DFT results

Crystal, Space group, Theory, Result
BaPO2I, Cmcm, GGA-PBEsol, volume of the conventional unit cell 444.0 Å³; number of formula units Z 4
ZnTe, P-1, GGA-PBE, unit cell volume 470.2 Å³; number of formula units Z 8; volume per atom 29.39 Å³
AgTaSb2Te6, P3, r²SCAN+rVV10, unit cell volume 1193 Å³; number of formula units Z 4; volume per atom 29.82 Å³
monoclinic Ir1 Ni2 Pt1 Si4, "Pm, No. 6", GGA-PBEsol, conventional cell volume (Z = 1) 105.4 Å³; volume per atom 13.17 Å³
monoclinic Mg1 O6 Si2 Zn1, "Cm, No. 8", GGA-PBEsol, cell volume 203.8 Å³; number of atoms in the cell 20
RbKMgSnTe4, I222, GGA-PBEsol, unit cell volume 542.7 Å³; number of atoms in the cell 16
Co3Pd, Pmmm, EAM (force field), conventional cell volume (Z = 1) 49.02 Å³
ZrTi3O8, Immm, r²SCAN, cell volume V (24 atoms) 265.2 Å³; volume per atom 11.05 Å³